At the hybrid DFT (HSE06) level, Al5P2Sb3 (space group Imm2) shows a calculated maximum gap around the Fermi energy of 1.034 eV and a calculated electronic gap between occupied and empty levels of 1.034 eV.
At the PET-OMat-S (machine-learned potential) level, Ag2 Ca1 Ge2 Y1 (space group P-3m1) shows a minimum optical phonon frequency ω_min at the Γ point (imaginary modes negative) of -43.24 1/cm.
At the DFT (r2SCAN) level, As1 Sc3 Se2 (space group Immm) shows a lightness in the CIE L*a*b* color space of 51, a colour parameter a* of -3, a CIELAB b* of -11 and a chroma in the CIE L*a*b* colour space of 11.
According to r²SCAN+rVV10, a ScNiBi (110) [F-43m]/PrN (100) [Fm-3m] stack has a W_sep of 1.25 J/m2, a d_min (film–substrate) of 1.89 Å and an interface dipole barrier of 1.29 eV.
According to DFT (r2SCAN), Fe7P4 (space group P-6m2) has a magnetic moment of 0.0 μB/atom.
At the DFT (r2SCAN) level, ScNbO4 (space group C2/m) (remark: without LO-TO splitting) shows a highest-frequency Γ mode without LO–TO splitting of 864 1/cm.
According to DFT (r2SCAN), Pt2 Ta1 (space group Cmcm) has a 1D u_rms(Ta) at 298 K of 0.061 Å and a 1D u_rms(Pt) at 298 K of 0.075 Å.
According to r²SCAN+U, Mn1 O6 Sn1 Zr1 (space group P4_2nm) has a Mn 3d electron count per atom (filled states) of 4.7, a VBM-referenced center of mass of the occupied Mn 3d partial DOS of -4.15 eV, a Zr 4d electron count per atom (filled states) of 1.7, a VBM-referenced center of mass of the occupied Zr 4d partial DOS of -3.53 eV, a Sn 5s electron count per atom (filled states) of 0.6 and a VBM-referenced center of mass of the occupied Sn 5s partial DOS of -6.80 eV.
At the r²SCAN+U+rVV10 level, MnSeO4·5H2O (space group P-1) shows an electric field gradient V_zz at Se of 1.29 ×10²¹ V/m² and an asymmetry parameter of the electric field gradient at Se of 0.92.
According to DFT-PBEsol, Cd1 Pb4 Te5 (space group R-3m) has a formation energy from the elements of -0.3 eV per atom.
According to r²SCAN+rVV10 with HSE06 band edges, TiN(001) on HfO2(−111) (baddeleyite structure) has an electron injection barrier of 1.41 eV. When TiN on HfO2 is measured, the Schottky barrier for electrons is 2.6 eV (polycrystalline ALD film).
According to vdW-DF2, PbCd2SSe2 (space group Imm2) has a formation energy from the elements of -0.7 eV per atom.
At the DFT-PBEsol level, N3 Sc1 W1 (space group P2_1/m) shows a polycrystalline shear modulus in the Voigt-Reuss-Hill approximation of 57.38 GPa, an E_VRH of 151.5 GPa, a ν_H of 0.320, a longitudinal sound velocity v_l (polycrystalline) of 5.748 km/s, a polycrystalline shear wave velocity of 2.955 km/s and a θ_D from elastic constants of 411.9 K.
At the DFT (r2SCAN) level, Na2Te2O5 (space group C2/c) shows a Te–O nearest-neighbor distance of 1.83 Å and a Na–O nearest-neighbor distance of 2.25 Å.
According to r²SCAN+rVV10, Ho1 Se2 Tl1 (space group R-3m) has a B_0 of 47 GPa.
At the DFT (r2SCAN) level, Au1 Gd4 Li1 O8 (space group Cmmm) shows an O 2p electron count per atom (filled states) of 4.9 and a VBM-referenced center of mass of the occupied O 2p partial DOS of -2.00 eV.
According to DFT (r2SCAN), Cs1 O3 Ti1 Tl1 (space group Cmcm) has an n-type DOS effective mass of 1.7 m0, a CB effective density of states at 300 K of 5.3e+19 per cm³, an E_CB2 − E_CB1 of 0.61 eV, an effective mass (holes) of 2.3 m0, a valence band DOS mass of 6.6 m0 and a N_v at 300 K of 4.2e+20 per cm³.
At the DFT (r2SCAN) level, O5 Si1 Sr3 (space group I4/mcm) shows a shear modulus of 56.7 GPa, an E of 142 GPa, a Poisson ratio of 0.25, a density ρ of 4.83 g/cc, a bulk modulus (K) of 94.3 GPa and an A^U of 0.25.
At the r²SCAN+rVV10 level, the (100) face of Br6 K2 Se1 (space group P4/mnc) (terminated by a half-occupied layer of Br over a half-occupied layer of Br and K2SeBr2, from the bulk band edges) shows a surface EA of 4.8 eV.
At the r²SCAN+rVV10 level, a La (0001) [P6_3/mmc]/PbSe (111) [Fm-3m] stack shows a d_min (film–substrate) of 2.85 Å.
At the r²SCAN+rVV10 level, P1 Sb1 Sn1 (space group Cm) shows a real relative permittivity (n² − k²) at 633 nm of 0.75 and an imaginary part of the dielectric constant at a wavelength of 633 nm of 31.
According to rev-vdW-DF2, SrZnOTe (space group R3m) has a density ρ of 5.27 g/cc and an E_compound − E_competing phases of -30 meV atom⁻¹.
According to DFT (r2SCAN), KTaO3 (space group Pm-3m) (remark: doubtful) has a directional harmonic mean hole mass ⟨1/m_h*⟩⁻¹ of 1.471 m0.
According to r²SCAN with spin–orbit coupling, Er1 Ge1 Li1 (space group P-62m) (remark: The undoped crystal's own electrons and holes change the coefficient by 10 μV/K or more up to 10²⁰ per cm³ at 300 K, up to 10²⁰ at 600 K and up to 10²¹ at 900 K, and the second set's often at heavier doping and lower temperature too. Those values, of which some even have their sign reversed, hang on the overlap, and on giving electrons and holes the same relaxation time. r2SCAN can close a real gap. In the DFT code and without spin-orbit coupling, HSE06 gives these bands no gap) has an a-axis electrical conductivity per relaxation time σ/τ of the undoped material at 300 K of 7.2 ×10¹⁸ per Ω m s, an a-axis electrical conductivity per relaxation time σ/τ of the undoped material at 600 K of 9.0 ×10¹⁸ per Ω m s, an a-axis electrical conductivity per relaxation time σ/τ of the undoped material at 900 K of 11 ×10¹⁸ per Ω m s, a relaxation-time-normalized electrical conductivity of the undoped crystal parallel to the c axis at 300 K of 29 ×10¹⁸ per Ω m s, a relaxation-time-normalized electrical conductivity of the undoped crystal parallel to the c axis at 600 K of 40 ×10¹⁸ per Ω m s and a relaxation-time-normalized electrical conductivity of the undoped crystal parallel to the c axis at 900 K of 52 ×10¹⁸ per Ω m s.